Calculated properties

PBEsol+DMFT predicts that LiVPtZn (F-43m, No. 216) (same cell size and shape as LiNbPtZn) has an electronic heat capacity coefficient γ of 0.536 mJ/(mol K²).